First-principles data

crystal  symmetry  case  functional  orientation-averaged phonon thermal conductivity at room temperature from the Boltzmann transport equation using r²SCAN and a modified mass for one element [W/(m K)]  phonon thermal conductivity κph in the highest-κ direction at room temperature, from the Boltzmann equation with r2SCAN and a modified mass for one element [W/(m K)]  lattice thermal conductivity along the least conductive direction at room temperature (BTE, r2SCAN, one element's atomic mass modified) [W/(m K)]  ratio of maximum to minimum directional lattice thermal conductivity at room temperature from the Boltzmann transport equation with r2SCAN and an altered atomic mass for one element  isotopically pure average lattice thermal conductivity at room temperature (r2SCAN, BTE, one element's mass changed) [W/(m K)]  mean fractional linewidth ⟨Γ/ω⟩ at room temperature from the phonon BTE (r2SCAN, one element assigned a different mass) [%]
Bi2MgO6  P42/mnm  temperature: 300, grain: 50, mass of: Mg, mass: 65.4  Boltzmann equation in r2SCAN, with Mg's mass set to 65.4  12.39  12.46  12.35  1.01  12.52  1.23
CdZnSn2As4  I-4  temperature: 300, mass of: Cd, mass: 200.6  Boltzmann equation in r2SCAN+rVV10, with Cd's mass set to 200.6  7.71  7.84  7.44  1.05  7.90  1.03
Ga1 In1 O4 Zn1  R3m, No. 160  temperature: 300, mass of: In, mass: 230.0  Boltzmann equation in r2SCAN, with In's mass set to 230  19.52  21.44  15.68  1.37  19.80  1.40
Cu3TaTe4  P-43m  temperature: 300, mass of: Cu, mass: 16.0  Boltzmann equation in r2SCAN, with Cu's mass set to 16  9.00  9.00  9.00  1.00  9.39  0.92